Calculated properties

r²SCAN predicts that a self-trapped electron in BiCuPtS3 in P212121 (remark: no self-trapped carrier was found) has a polaron self-trapping energy of 0.00 eV. HSE06 predicts that YZrIn in P63/mmc (on the lattice of ScZrIn) has an electronic density of states near the Fermi level (within about 0.2 eV) of 0.982 states/eV per atom. r2SCAN+U and HSE06 gives CaMn2SnO6 in R3 a highest longitudinal piezoelectric constant e of 1.19 C/m2, a maximum longitudinal piezoelectric strain coefficient of 7.4 pC/N, a max. piezo charge constant d (shear mode) of 6.8 pC/N, a magnitude of dh of 5.5 pC/N, a maximum longitudinal g coefficient of 58.3 mV m/N and a maximum piezoelectric coupling k² for the thickness mode of 6.1 %. GFN1-xTB (tight binding) predicts that TlGa2AlAs4 in I-42m has a VRH shear modulus G of 22.89 GPa, a VRH Young's modulus of 59.49 GPa, a C11 of 69.68 GPa, a C12 of 39.77 GPa, a C13 of 38.31 GPa and a C33 of 72.02 GPa. r2SCAN+rVV10 gives TlCeP2S7 in P2_1/c an energy above hull (E_hull) of 0.0 meV/atom, a cohesion energy of 4.11 eV per atom, a calculated density of 3.90 g/cm^3 and an E_form (SOC) of -0.880 eV per atom. r²SCAN gives ScIr4CuGa2 in P4/mmm a calculated band-gap energy of 0.00 eV. r2SCAN+rVV10 predicts that Ta3Te2Se4 in P3m1 has a logarithmic volume derivative of the magnetic moment of 0.43 and a K of 30.9 GPa. MS-B86bl gives InGa2N2Sb in P3m1 an electronic density of states near the Fermi level (within about 0.2 eV) of 0.191 states/eV per atom. G0W0@r2SCAN (with r2SCAN's spin-orbit coupling added) gives Zn2SiSe4 in I-4 a calculated G0W0+SOC direct band gap of 3.06 eV and a calculated minimum direct gap minus fundamental gap from G0W0 with spin-orbit coupling of 0.00 eV. r2SCAN+U gives Cu2NiMn3O8 in R-3m (temp. 600 K) a lattice thermal conductivity along the a axis within a single 100 nm grain of 2.3 W/m-K, an intragrain lattice thermal conductivity along b for a grain size of 100 nm of 2.3 W/m-K and a κL ∥ c (within one 100 nm grain) of 2.4 W/m-K. r2SCAN with HSE06 band edges gives ordered Cd0.25Zn0.75Se in P-43m a p-type doping limit above the VBM of -0.33 eV and an n-type pinning energy below the conduction band minimum of -0.37 eV. r²SCAN gives Li2PbMg3O6 in C2/m an elastic stiffness constant C46 of -16.6 GPa. BEEF-vdW predicts that CH5NO2 in Pc (at 4 GPa) has a calculated direct gap Eg,dir of 4.439 eV. r²SCAN gives Ba8Bi10O27 in R-3 an average partial charge on barium by Bader partitioning of 1.60 e, an average partial charge on bismuth by Bader partitioning of 2.14 e and an average partial charge on oxygen by Bader partitioning of -1.27 e. r²SCAN predicts that Li2CuPS4 in Pc has a volume per atom of 18.6 Å^3/atom. r2SCAN+rVV10 predicts that amorphous Sb31As19Se50 (remark: a learned potential made the glass) has a mass density (ρ) of 5.06 g/cm^3. r2SCAN+rVV10 gives Hg2PBrCl in C2/m an electron effective mass m* of 0.33 mₑ. r2SCAN+rVV10 predicts that Sr2Sn2Bi in P4/mbm has a smallest tin–tin separation d_min of 2.86 Å, a closest Sn–Bi contact distance of 3.28 Å and a closest Sr–Sn contact distance of 3.37 Å. r2SCAN+rVV10 gives SrLaY2Se4 in P2/m an absolute value of the nuclear quadrupole coupling constant of lanthanum of 7.67 MHz and a La NQR frequency ν_NQR (highest line) of 1.61 MHz. When Cu2CdGeTe4 (I-42m) is measured, the density is 6.05 g/cm³ (tetragonal) and a = 6.127 Å (tetragonal, X-ray diffraction). r²SCAN gives stannite Cu2CdGeTe4 a calculated density of 5.955 g/cm^3, a nearest-neighbor distance averaged over all atoms of 2.614 Å, an a-axis length of 6.183 Å, a cell parameter along the c axis of 12.00 Å and an avg. NN distance at the Ge site (4 neighbors) of 2.641 Å. r²SCAN gives Ba2InSn6 in P-3m1 a ΔHf of -0.43 eV per atom. LDA predicts that a nanosheet of NbTeSeI2 in C2/m (2-layer slab) has a calculated direct gap Eg,dir of 0.929 eV. r2SCAN+rVV10 gives Cs2CeCl4F2 in C2/m an energy above hull (E_hull) of 27 meV/atom, a cohesion energy of 4.27 eV per atom and a calculated density of 3.74 g/cm^3. r2SCAN with spin-orbit coupling, self-consistent gives Mn2PbAs2 in I4/mmm a MCA constant K from self-consistent r2SCAN calculations of -1.26 MJ/m³ and a magnetocrystalline anisotropy energy per magnetic site in r2SCAN with self-consistent spin-orbit coupling of -0.426 meV. r²SCAN predicts that CaScAlSiO6 in C2 has a √⟨u²⟩ per Cartesian component for Ca at 0 K of 0.049 Å, a √⟨u²⟩ per Cartesian component for Sc at 0 K of 0.040 Å, a √⟨u²⟩ per Cartesian component for Al at 0 K of 0.043 Å, a √⟨u²⟩ per Cartesian component for Si at 0 K of 0.040 Å and a √⟨u²⟩ per Cartesian component for O at 0 K of 0.055 Å. r²SCAN gives Cu3HfTa6O19 in P6_3/m a calculated density of 8.49 g/cm^3, an energy relative to the most stable decomposition products of 33 meV/atom, a cohesion energy of 6.83 eV per atom and a DOS at EF of 0.17 per eV per atom. r²SCAN predicts that Y2Ni4GeP3 in P4mm has a B0 of 148 GPa. r2SCAN + SOC gives Cs2PdAs2 in Cmcm (remark: The undoped crystal's own electrons and holes change the coefficient by 10 μV/K or more up to 10¹⁹ per cm³ at 900 K, and the second set's often at heavier doping and lower temperature too. Those values hang on the gap, and on giving electrons and holes the same relaxation time. r2SCAN usually makes a gap too narrow. HSE06 gives these bands a gap of 1.40 eV) an a-axis electrical conductivity per relaxation time σ/τ of the undoped material at 600 K of 0.0013 ×10¹⁸ per Ω m s, an a-axis electrical conductivity per relaxation time σ/τ of the undoped material at 900 K of 0.056 ×10¹⁸ per Ω m s, an intrinsic σ/τ along b at 600 K of 0.00035 ×10¹⁸ per Ω m s, an intrinsic σ/τ along b at 900 K of 0.014 ×10¹⁸ per Ω m s, an intrinsic c-axis conductivity per unit relaxation time (σc/τ) at T = 600 K of 0.0016 ×10¹⁸ per Ω m s and an intrinsic c-axis conductivity per unit relaxation time (σc/τ) at T = 900 K of 0.062 ×10¹⁸ per Ω m s. r²SCAN predicts that Ni3PtSi4 in P21/m (at 300 K) has a 100 × F_cubic/F_harmonic at classical thermal displacements of 18, a 4ph percentage of the scattering rate of heat-carrying modes of 3 and a percentage of lattice thermal conductivity from wave-like tunnelling of 3. GLLB-SC predicts that ZnPbSSe in P-6m2 has a calculated band-gap energy of 0.52 eV. r²SCAN gives HfSnO4 in C2/c (+1.5% (100) biaxial strain, out-of-plane dimension fixed) a frequency of the lowest Γ-point optical mode (negative values denote imaginary frequencies) of 99.10 cm⁻¹, an average high-frequency dielectric constant of 4.564 and a zero-frequency electronic refractive index (directional average) of 2.136. r²SCAN gives YAgAu2Zn2 in P-3m1 an average partial charge on yttrium by Bader partitioning of 1.85 e, an average partial charge on silver by Bader partitioning of -0.11 e, an average partial charge on gold by Bader partitioning of -1.17 e and an average partial charge on zinc by Bader partitioning of 0.30 e.